Computed values

r²SCAN run on NaLiC2N2 in Pmc21, #26 finished: volume = 21.3 Å³ per atom
r²SCAN run on YZrIrO6 in P-31c, #163 finished: volume = 13.1 Å³ per atom
r²SCAN run on Ir4Ni3Ag in P-4m2, #115 finished: volume = 13.3 Å³ per atom
r²SCAN run on Ta0.733Ni0.267B in Cmcm, #63, random-alloy phase finished: volume = 10.6 Å³ per atom